Computed values

Task: estimate the HSE06 result for K2ZnSnF6 [R-3].
Answer: computed bandgap energy 4.4 eV

Task: estimate the HSE06 result for tetragonal RbK2AsO4 [I-42m, No. 121].
Answer: computed bandgap energy 5.2 eV

Q: What does HSE06 give for KMgTiBr6 [Cc]?
A: The computed bandgap energy is 2.6 eV.

Q: What does DD-r2SCANH give for tetragonal C8H32N4O16P4 [I-4, No. 82] (at 4 GPa)?
A: The computed bandgap energy is 10.2 eV.

Task: estimate the M08-SO result for hexagonal InB2N3 [P63/m, No. 176].
Answer: computed bandgap energy 5.5 eV

Q: What does HSE06 give for orthorhombic C6H7ClO3 [Pnma, No. 62]?
A: The computed bandgap energy is 4.0 eV.

Q: What does HSE06 give for orthorhombic La4GeSe2S [Imma, No. 74]?
A: The computed bandgap energy is 0.0 eV.

Q: What does r2SCAN give for hexagonal Sc6CrTe2 [P-62m, No. 189]?
A: The computed bandgap energy is 0.0 eV.